DFT results

Task: estimate the DFT (r2SCAN) result for L12 Mn3Ir [Pm-3m] (remark: without LO-TO splitting).
Answer: top optical phonon 275 cm⁻¹

Q: What does hybrid DFT (HSE06) give for ordered CdS0.6Se0.4 [I-4m2] (remark: without LO-TO splitting)?
A: The top optical phonon is 283 cm⁻¹.

Task: estimate the r2SCAN+U result for CaMn(SO4)2 [C2/m] (remark: has imaginary modes; without LO-TO splitting).
Answer: top optical phonon 1242 cm⁻¹

Q: What does DFT (r2SCAN) give for ordered In0.5Ga0.5S [Pmn21] (-1.6% uniaxial strain along [010]) (remark: without LO-TO splitting)?
A: The top optical phonon is 377 cm⁻¹.